DFT results

The aluminum–nitrogen complex (Al_Y–N_O) in cubic Y₂O₃ was studied in r2SCAN, where its lowest energy found relative to the nearest-neighbour configuration for defects 4.0 Å apart in charge state -1 equals 0.26 eV, its lowest energy found relative to the nearest-neighbour configuration for defects 4.22 Å apart in charge state -1 equals 0.21 eV, its lowest energy found relative to the nearest-neighbour configuration for defects 4.47 Å apart in charge state -1 equals 0.22 eV, its lowest energy found relative to the nearest-neighbour configuration for defects 4.49 Å apart in charge state -1 equals 0.22 eV, its lowest energy found relative to the nearest-neighbour configuration for defects 4.5 Å apart in charge state -1 equals 0.25 eV and its lowest energy found relative to the nearest-neighbour configuration for defects 4.51 Å apart in charge state -1 equals 0.22 eV. The aluminum–aluminum complex (Al_Zn–Al_Zn) in InGaZnO₄ (P2/m) (alloy in an ordered configuration) was studied in r2SCAN, where its lowest energy found relative to the nearest-neighbour configuration for defects 4.61 Å apart in charge state +2 equals -0.06 eV and its lowest energy found relative to the nearest-neighbour configuration for defects 4.68 Å apart in charge state +2 equals 0.04 eV. Within r2SCAN, the chlorine–vacancy complex (Cl_Te–Va_Cd) in CdTe is found to have a lowest energy found relative to the nearest-neighbour configuration for defects 5.44 Å apart in charge state -1 of 0.45 eV. In on Ga's site next to Sn on Ga's site in wurtzite GaN (P63mc) was studied in r2SCAN, where its lowest energy found relative to the nearest-neighbour configuration for defects 4.5 Å apart in charge state +1 equals -0.04 eV.